Computed values

r2SCAN+rVV10 predicts that Fr2Ni3Se4 (Fmmm) has a ΔE_hull of 0.0 meV/atom, a ρ of 6.40 g/cm3 and an energy of formation including the spin-orbit interaction of -0.750 eV atom⁻¹.
r2SCAN with HSE06 band edges predicts that H_i in Ti3GeO8 (C222) (remark: further charges may be stable) has a (0/+) level relative to the valence band maximum of 3.70 eV and a donor ionization energy (0/+) of 0.26 eV.
r²SCAN predicts that MgMo3S4 (P-1) has an effective LO phonon energy ħω_LO of 24 meV.
r²SCAN gives Ni3PtGa2 (Cmmm) a per-atom electron population of the occupied Ga(4p) states of 2.4 and a Ga 4p-band center vs. EF (occupied states) of -4.62 eV.